DFT results

orthorhombic perovskite scandium orthoaluminate by r2SCAN → pressure derivative of the band gap 7.5 meV/GPa, calculated bandgap volume deformation potential αV -1.69 eV, calculated direct-gap volume deformation potential aV -3.36 eV, bulk modulus B 226 GPa [experiment: bulk modulus = 218 GPa (GdFeO3-type perovskite, isothermal, from high-pressure compression)]